Simulation summary

compound	space group	case	functional	calculated band gap [eV]
CrPd3Au12	P4/mmm, tetragonal	-	hybrid DFT (HSE06)	0.00
MgAl2O4 spinel	Fd-3m, cubic	(111)-plane biaxial strain: -1.6%	SCAN0	8.58